## Be2MgS3SeZn (Cm)
r2SCAN+D3(BJ)-ATM results
volume of the conventional unit cell: 289.6 Å³
number of atoms in the cell: 16